Compound	Space group	Theory	Refractive index nb at 589 nm	Index of refraction for a-polarized light (589 nm)	Refractive index at 589 nm normal to the ab plane
RbCdBe2F8	No. 12	r2SCAN shifted to the HSE06 gap	1.43	1.45	2.00